LDA run on MgZr3P (magnesium zirconium phosphide) [Pm-3m, No. 221] finished: lowest optical phonon frequency at Γ (imaginary shown as negative) = 52.76 cm⁻¹
MACE-MPA-0 (machine-learned potential) run on Hg2Sn2As3Sb [C2, No. 5] finished: lowest optical phonon frequency at Γ (imaginary shown as negative) = 13.79 cm⁻¹
LDA run on Zr2CSb [P63/mmc, No. 194] finished: lowest optical phonon frequency at Γ (imaginary shown as negative) = 82.06 cm⁻¹
LDA run on InS (indium monosulfide) [Fmm2, No. 42] finished: lowest optical phonon frequency at Γ (imaginary shown as negative) = 40.86 cm⁻¹